Pd3InP [P1] / DFT-r2SCAN / absorption of a small sphere in water (400 to 700 nm): 18 μm²/μm³ / absorption of a small sphere in water (700 to 1350 nm): 5.0 μm²/μm³
Sr2Au5Ga3 [P-4m2] / DFT-r2SCAN / states at Fermi level with spin-orbit coupling: 0.28 per eV per atom
ZrSSe/WS2 vdW heterojunction / r2SCAN+rVV10 with HSE06 band edges / electron barrier from the lower sheet into the upper: -1.110 eV
K2PdF4 [C2/m], at 300 K / DFT-r2SCAN / lattice thermal conductivity: 1.7 W/(m K) / isotopically pure lattice thermal conductivity: 1.7 W/(m K) / lattice thermal conductivity in 100 nm grains: 1.4 W/(m K) / lattice thermal diffusivity: 0.80 mm²/s / isochoric heat capacity: 2.14 MJ/(m³ K) / heat capacity weighted anharmonic linewidth percent of frequency: 5.6
BaAg2Al [P63/mmc] / DFT-r2SCAN / states at the Fermi level per eV per atom of its element (Ba 5d): 0.65 / states at the Fermi level per eV per atom of its element (Ag 4d): 0.073 / states at the Fermi level per eV per atom of its element (Al 3p): 0.96
ordered Mg2Sn0.5Ge0.5 [R-3m], mobile holes (h⁺) / r2SCAN + spin-orbit coupling (remark: The undoped crystal's own electrons and holes change the coefficient by 10 μV/K or more up to 10¹⁹ per cm³ at 300 K, up to 10¹⁹ at 600 K and up to 10²⁰ at 900 K, and the second set's often at heavier doping and lower temperature too. Those values, of which some even have their sign reversed, hang on the gap, and on giving electrons and holes the same relaxation time. r2SCAN usually makes a gap too narrow. HSE06 gives these bands a gap of 0.13 eV) / highest power factor over relaxation time (300 K): 6.6 ×10¹⁰ W/(m K² s) / highest power factor over relaxation time (600 K): 23 ×10¹⁰ W/(m K² s) / highest power factor over relaxation time (900 K): 47 ×10¹⁰ W/(m K² s)
MgRu2B2 [P4/mbm] / DFT-r2SCAN / field gradient Vzz (Mg): 0.08 ×10²¹ V/m² / field gradient's asymmetry (Mg): 0.00 / quadrupole coupling size (Mg): 0.362 MHz / highest NQR line (Mg): 0.109 MHz / field gradient Vzz (Ru): 3.96 ×10²¹ V/m² / field gradient's asymmetry (Ru): 0.09
BaIrGa3 [Pm-3m] / DFT-r2SCAN / permittivity at 633 nm (ε1): 12 / permittivity at 633 nm (ε2): 15
CuFe2Se4 [Fd-3m] / DFT-r2SCAN / reflectance (450 nm): 40 % / reflectance (550 nm): 40 % / reflectance (633 nm): 39 % / reflectance (650 nm): 38 %
Ba2SrSO6 [Fm-3m] / DFT-r2SCAN / lattice constant a: 8.183 Å / density: 5.943 g/cm³ / mean distance to the nearest neighbour: 2.009 Å / shortest distance from Sr to its first shell of neighbours: 2.396 Å / longest distance from Sr to its first shell of neighbours: 2.396 Å
Li4MnGeO6 [C2] / r2SCAN+U / formation energy: -2.2 eV per atom
Cs2PtI4 [I4/mmm] / r2SCAN+rVV10 / volume: 49 Å³ per atom
Y2NbRu5B2 [P4/mbm], 99Ru Mössbauer spectrum / DFT-r2SCAN / mean isomer shift against Ru metal: -0.17 mm/s
AcI2Br [Cmcm] / r2SCAN+rVV10 / energy above hull: 24 meV/atom / cohesive energy: 4.06 eV/atom / density: 5.90 g/cm³ / formation energy with spin-orbit coupling: -1.987 eV/atom
ordered PtSe0.5S1.5 [C2/m] / r2SCAN+rVV10 / mean Bader charge (Pt): 0.45 e / mean Bader charge (Se): -0.05 e / mean Bader charge (S): -0.28 e
FrYTe2 [R-3m] / r2SCAN+rVV10 / mean electron effective mass: 0.46 electron masses
HgIn4P4S [R3m] / Boltzmann equation in r2SCAN / share of the lattice thermal conductivity that is tunnelling between modes at 300 K by the Boltzmann equation in r2SCAN: 1.36 % / ratio of the best direction's lattice thermal conductivity to the worst's at 300 K by the Boltzmann equation in r2SCAN: 4.20 / lattice thermal conductivity in its worst direction at 300 K by the Boltzmann equation in r2SCAN: 1.49 W/(m K) / mean width of the phonons, as a share of their frequency, at 300 K by the Boltzmann equation in r2SCAN: 2.05 % / mean lattice thermal conductivity at 300 K by the Boltzmann equation in r2SCAN: 4.68 W/(m K)
Fe6CoAl [P4/mmm] / DFT-r2SCAN / resistivity times mean free path along worst axis: 12.4 ×10⁻¹⁶ Ω m² / spin polarisation of current: 84 %
Li3BS3 [Pnma], point defect P_S, growth environment most conducive to this defect, lattice site 4c (0.3, 0.25, 0.16) / r2SCAN with HSE06 band edges / formation energy with Fermi level at valence band top (charge +3): 0.96 eV / formation energy with Fermi level at valence band top (charge +2): 0.89 eV / formation energy with Fermi level at valence band top (charge +1): 1.32 eV / formation energy with Fermi level at valence band top (charge 0): 2.61 eV / formation energy with Fermi level at valence band top (charge -1): 4.73 eV
ordered MgTiIrIn0.5Al0.5 [P-4m2], biaxial ε_∥ = +1%, (001) plane / LAK (remark: doubtful) / mean electron effective mass: 1.87 electron masses
La2NBr2F [Ibam] / DFT-r2SCAN / mean electron effective mass: 0.71 electron masses
ScHfIr2 [P4/mmm], (110) surface, 8.8 Å film / DFT-HSE06 (remark: doubtful: it includes the strain energy of another functional's geometry) / surface energy: 2.1 J/m²
SrCoSbO5 [C2/c] / r2SCAN+U / sizes of spin moments (with spin-orbit coupling, Co): 2.85 μB
ScGeSbO6 [P4_2nm] / DFT-r2SCAN / electron Frohlich coupling: 1.35 / electron polaron binding: 112 meV / electron polaron mass: 0.48 m_e / hole Frohlich coupling: 2.88 / hole polaron binding: 245 meV / hole polaron mass: 3.2 m_e